formula; space group; functional; remark; net moment [μB/formula unit]
gadolinium iron boride GdFe3B2; P6/mmm, #191; DFT (r2SCAN); -; 2.10
Pb2TeCl2; P-3m1, #164; r2SCAN+rVV10; -; 0.00
BP3N6; P-1; DFT-PBE; -; 0.00
YNi4Cd intermetallic; F-43m, #216; DFT (r2SCAN); the magnetic order is undecided; 0.62
Y(O2)(OH)·3H2O; P21/m; r2SCAN+rVV10; -; 0.00
iron gallium silicide Fe5GaSi2; I4/mmm, #139; DFT-PBEsol; another spin order may be lower; 2.95
perovskite MnTiO3; -; r2SCAN+U; -; 0.00
Rb2GeIBr3; Cm, #8; r2SCAN+rVV10; -; 0.00
strontium manganese ruthenium germanide SrMnRuGe2; P4/nmm, #129; DFT (r2SCAN); -; 0.00
Ti2CuZn intermetallic; Cmmm, #65; AM05; -; 0.45
cubic perovskite BaIrO3; -; DFT (r2SCAN); -; 0.00
potassium beryllium phosphide K4BeP2; C2/m, #12; r2SCAN+rVV10; -; 0.00
NaHgZn4 intermetallic; P-6m2, #187; DFT (r2SCAN); -; 0.00
RuMn2Al3 intermetallic; P4/mmm, #123; optPBE-vdW; another spin order may be lower; 4.32
Ca3Cu2V3O12; I41/acd; r2SCAN+U; -; 1.0
europium nickel arsenide EuNi4As2; P42/mnm, #136; r2SCAN+rVV10; -; 0.00
LaScTeO6; P-31c, #163; DFT (r2SCAN); -; 0.00
La3RhO; Pnma; DFT (r2SCAN); -; 0.00
manganese iron sulfide MnFeS2; P-4m2, #115; rVV10; doubtful; 0.97
MgSn; P4/mmm; DFT-PBE; -; 0.00
titanium platinum aluminum germanide Ti2Pt3Al2Ge2; P3m1, #156; DFT (r2SCAN); -; 0.00
BaTeI; C2/m; DFT (r2SCAN); -; 0.00
RbK2Tl2In2I7; R-3m, #166; hybrid DFT (HSE06); -; 0.00
L21 Ru2VGe; -; BLYP; -; 1.0
U2Rh2In intermetallic; P4/mbm, #127; hybrid DFT (HSE06); other calculations of this phase find no net moment; 4.11
Hf4Co7Ge6; Im-3m; DFT-PBE; -; 0.00
MnNi5 intermetallic; P-62m, #189; hybrid DFT (HSE06); -; 7.75
Sr3MgSi2O8; C2/c; hybrid DFT (HSE06); -; 0.00
hafnium vanadium tungsten arsenide Hf9V3WAs; P63/mmc, #194; DFT-PBE; -; 0.00
Fe2P2O7; C2/m, #12; HLE16; other calculations of this phase find no net moment; 8.00
CrBe4Al intermetallic; R3m, #160; DFT-PBEsol; -; 0.00
CoPd intermetallic; P-6m2, #187; WC; -; 2.14